DFT results

amorphous Hf<sub>0.57</sub>La<sub>0.43</sub>O<sub>1.13</sub>N<sub>0.44</sub>; r2SCAN+rVV10 (remark: a learned potential made the glass); vibrational contribution to the entropy at room temperature: 2.83 k_B per atom; zero-point energy: 59.1 meV/atom
Mg<sub>4</sub>Pt<sub>5</sub>Sn<sub>6</sub> in R3m, no. 160; r2SCAN; energy above the convex hull: 0.0 meV/atom; cohesive energy E<sub>c</sub>: 4.34 eV per atom; density of states at the Fermi energy: 0.38 per eV per atom; γ<sub>bare</sub>: 13.3 mJ/(mol K²); mass per unit volume: 9.35 g/cm^3; formation enthalpy with spin-orbit coupling: -0.667 eV per atom
Rh<sub>3</sub>PdSi<sub>2</sub> in Pmc2<sub>1</sub>, no. 26; r2SCAN; energy above the convex hull: 10 meV/atom; cohesive energy E<sub>c</sub>: 5.70 eV per atom; density of states at the Fermi energy: 0.57 per eV per atom; γ<sub>bare</sub>: 8.04 mJ/(mol K²); mass per unit volume: 9.67 g/cm^3
BaSr<sub>2</sub>Pd in Pnna, no. 52; r2SCAN; energy above the convex hull: 15 meV/atom; cohesive energy E<sub>c</sub>: 2.78 eV per atom; density of states at the Fermi energy: 0.44 per eV per atom; γ<sub>bare</sub>: 4.16 mJ/(mol K²); mass per unit volume: 3.74 g/cm^3
CrCo3As4 in Pm; r2SCAN; energy above the convex hull: 55 meV/atom; cohesive energy E<sub>c</sub>: 3.84 eV per atom; density of states at the Fermi energy: 0.38 per eV per atom; γ<sub>bare</sub>: 7.28 mJ/(mol K²); mass per unit volume: 7.76 g/cm^3
RhSn<sub>2</sub> in Fm-3m, no. 225; PBEsol+DMFT; coefficient of the T-linear term in the electronic heat capacity: 2.736 mJ/(mol K²)
amorphous Ga<sub>19</sub>Se<sub>81</sub> (at.%); r2SCAN+rVV10 (remark: a learned potential made the glass); vibrational contribution to the entropy at room temperature: 5.02 k_B per atom; zero-point energy: 26.1 meV/atom
MoCo<sub>3</sub> in Pmmn, no. 59; PBEsol+DMFT; coefficient of the T-linear term in the electronic heat capacity: 24.052 mJ/(mol K²)
Sc<sub>4</sub>AuC<sub>2</sub>Bi in P-6m2, no. 187; r2SCAN; energy above the convex hull: 15 meV/atom; cohesive energy E<sub>c</sub>: 5.37 eV per atom; density of states at the Fermi energy: 0.40 per eV per atom; γ<sub>bare</sub>: 7.44 mJ/(mol K²); mass per unit volume: 7.11 g/cm^3; formation enthalpy with spin-orbit coupling: -0.739 eV per atom
TaNb<sub>2</sub>Si<sub>6</sub> in C222, no. 21; PBEsol+DMFT; coefficient of the T-linear term in the electronic heat capacity: 8.289 mJ/(mol K²)
Sr3Rh4Sb4 in Immm; r2SCAN; energy above the convex hull: 25 meV/atom; cohesive energy E<sub>c</sub>: 4.20 eV per atom; density of states at the Fermi energy: 0.57 per eV per atom; γ<sub>bare</sub>: 14.9 mJ/(mol K²); mass per unit volume: 7.20 g/cm^3; formation enthalpy with spin-orbit coupling: -0.806 eV per atom
KCe<sub>2</sub>Se<sub>3</sub> in P6<sub>3</sub>/mmc, no. 194; r2SCAN+rVV10; energy above the convex hull: 18 meV/atom; cohesive energy E<sub>c</sub>: 5.00 eV per atom; density of states at the Fermi energy: 0.39 per eV per atom; γ<sub>bare</sub>: 5.52 mJ/(mol K²); mass per unit volume: 5.18 g/cm^3
amorphous Ti<sub>47</sub>Zr<sub>27</sub>Ni<sub>26</sub> (at.%); r2SCAN (remark: a learned potential made the glass); vibrational contribution to the entropy at room temperature: 4.08 k_B per atom; zero-point energy: 30.9 meV/atom
monoclinic Na2Cu2UTe4 in C2/m, #12; r2SCAN+rVV10; energy above the convex hull: 12 meV/atom; cohesive energy E<sub>c</sub>: 3.71 eV per atom; density of states at the Fermi energy: 0.26 per eV per atom; γ<sub>bare</sub>: 5.49 mJ/(mol K²); mass per unit volume: 6.32 g/cm^3; formation enthalpy with spin-orbit coupling: -0.755 eV per atom
YPt<sub>2</sub>CuAl in I-4m2, no. 119; r2SCAN; energy above the convex hull: 86 meV/atom; cohesive energy E<sub>c</sub>: 5.53 eV per atom; density of states at the Fermi energy: 0.40 per eV per atom; γ<sub>bare</sub>: 4.75 mJ/(mol K²); mass per unit volume: 10.68 g/cm^3; formation enthalpy with spin-orbit coupling: -0.916 eV per atom
BaGeOF<sub>4</sub> in Pbcm, no. 57; r2SCAN; vibrational entropy at 50 K: 15.4 J/(mol K); vibrational entropy at 100 K: 48.3 J/(mol K); vibrational entropy at 200 K: 112.7 J/(mol K); vibrational entropy at 298 K: 164.5 J/(mol K); vibrational entropy at 600 K: 273.0 J/(mol K); vibrational entropy at 1000 K: 358.4 J/(mol K)
LiCuO<sub>2</sub> in Fd-3m, no. 227; harmonic phonons (r2SCAN+U, with PBEsol+U's Born charges); ω<sub>upper</sub>/ω<sub>lower</sub> of the lowest-lying phonon gap (r2SCAN+U, 1 if none): 1; zero-point vibrational energy (ZPVE) calculated with r2SCAN+U: 67.2 meV/atom; phonon entropy at 298 K calculated with r²SCAN+U: 63.6 J/(mol K); r2SCAN+U harmonic constant-volume heat capacity at 298 K: 77.2 J/(mol K); C<sub>V</sub>/V (r2SCAN+U, harmonic, T = 298 K): 3.74 MJ/(m³·K)
V<sub>3</sub>Se<sub>2</sub>S<sub>2</sub> in C2/m, no. 12; r2SCAN; energy above the convex hull: 0.0 meV/atom; cohesive energy E<sub>c</sub>: 4.75 eV per atom; density of states at the Fermi energy: 0.06 per eV per atom; γ<sub>bare</sub>: 0.98 mJ/(mol K²); mass per unit volume: 4.89 g/cm^3
FePd<sub>5</sub> in P-62m, no. 189; r2SCAN; isochoric heat capacity C<sub>V</sub> at T = 50 K: 48.0 J/(mol K); isochoric heat capacity C<sub>V</sub> at T = 100 K: 104.4 J/(mol K); isochoric heat capacity C<sub>V</sub> at T = 200 K: 135.6 J/(mol K); isochoric heat capacity C<sub>V</sub> at T = 298 K: 143.4 J/(mol K); isochoric heat capacity C<sub>V</sub> at T = 600 K: 148.2 J/(mol K); isochoric heat capacity C<sub>V</sub> at T = 1000 K: 148.8 J/(mol K)
Mg<sub>3</sub>Rh<sub>4</sub>Ge in R-3m, no. 166; r2SCAN; energy above the convex hull: 0.0 meV/atom; cohesive energy E<sub>c</sub>: 4.47 eV per atom; density of states at the Fermi energy: 0.29 per eV per atom; γ<sub>bare</sub>: 5.52 mJ/(mol K²); mass per unit volume: 8.12 g/cm^3
Zr<sub>4</sub>FeN<sub>2</sub> in Cmcm, no. 63; r2SCAN, harmonic, at constant volume; harmonic heat capacity C<sub>V</sub> at 298 K (r2SCAN): 150.5 J/(mol K)
Ti<sub>10</sub>Si<sub>3</sub>As<sub>3</sub> in P-62m, no. 189; r2SCAN; energy above the convex hull: 15 meV/atom; cohesive energy E<sub>c</sub>: 5.23 eV per atom; density of states at the Fermi energy: 0.67 per eV per atom; γ<sub>bare</sub>: 25.3 mJ/(mol K²); mass per unit volume: 5.26 g/cm^3
Hf2Ta2O9 in P2/m; r2SCAN, harmonic, at constant volume; harmonic heat capacity C<sub>V</sub> at 298 K (r2SCAN): 246 J/(mol K)
A15 Nb<sub>3</sub>Te; PET-OMAD-S (machine-learned potential); lowest ω<sub>opt</sub>(Γ) (< 0 if imaginary): 116.3 cm-1; α<sub>V</sub>/3 (300 K): 8.239 10⁻⁶/K; Grüneisen parameter at room temperature: 1.951; C<sub>P</sub>(T = 300 K): 95.80 J/(mol K); entropy at 298.15 K: 129.08 J/(mol K)
NiPt7Si8 in Pm; r2SCAN, harmonic; r2SCAN upper-to-lower edge frequency ratio of the lowest phonon band gap (1 if no gap): 1.20; zero-point energy (r2SCAN): 39.3 meV/atom; vibrational entropy S<sub>vib</sub> at 298 K (r2SCAN): 483 J/(mol K)
Co<sub>2</sub>NiAg in P4mm, no. 99, (110) slab, thickness t = 5.5 Å; PBEsol+DMFT; coefficient of the T-linear term in the electronic heat capacity: 105.84 mJ/(mol K²)
Nd<sub>2</sub>Cu<sub>2</sub>O<sub>5</sub> in Pbam, no. 55; r2SCAN; vibrational entropy at 50 K: 15.3 J/(mol K); vibrational entropy at 100 K: 56.7 J/(mol K); vibrational entropy at 200 K: 143.1 J/(mol K); vibrational entropy at 298 K: 211.5 J/(mol K); vibrational entropy at 600 K: 352.8 J/(mol K); vibrational entropy at 1000 K: 464.4 J/(mol K)
AgCu<sub>4</sub>CoSn<sub>2</sub> in Pmm2, no. 25; PBEsol+DMFT; coefficient of the T-linear term in the electronic heat capacity: 23.464 mJ/(mol K²)
Ru<sub>9</sub>Mo in P-6m2, no. 187; PBEsol+DMFT; coefficient of the T-linear term in the electronic heat capacity: 21.78 mJ/(mol K²)
LaAlSi in I4<sub>1</sub>md, no. 109; PET-OMAD-S (machine-learned potential); lowest ω<sub>opt</sub>(Γ) (< 0 if imaginary): 95.52 cm-1; α<sub>V</sub>/3 (300 K): 11.76 10⁻⁶/K; basal-plane linear expansion coefficient α<sub>⊥</sub> at room temperature: 15.78 10⁻⁶/K; c-axis coefficient of thermal expansion (CTE) at room temperature: 3.728 10⁻⁶/K; Grüneisen parameter at room temperature: 1.625; C<sub>P</sub>(T = 300 K): 69.54 J/(mol K)
monoclinic barium disilicate (BaSi2O5); r2SCAN; vibrational entropy at 50 K: 16.8 J/(mol K); vibrational entropy at 100 K: 47.2 J/(mol K); vibrational entropy at 200 K: 104.8 J/(mol K); vibrational entropy at 298 K: 152.0 J/(mol K); vibrational entropy at 600 K: 259.2 J/(mol K); vibrational entropy at 1000 K: 352.8 J/(mol K) [observed: BaSi2O5 (Pnma): standard entropy = 36.8 cal/(mol K) (298 K)]
Mn<sub>2</sub>Co<sub>2</sub>Ir<sub>2</sub>AlSi in P-4m2, no. 115; r2SCAN; energy above the convex hull: 37 meV/atom; cohesive energy E<sub>c</sub>: 5.39 eV per atom; density of states at the Fermi energy: 0.33 per eV per atom; γ<sub>bare</sub>: 6.24 mJ/(mol K²); mass per unit volume: 11.06 g/cm^3; formation enthalpy with spin-orbit coupling: -0.584 eV per atom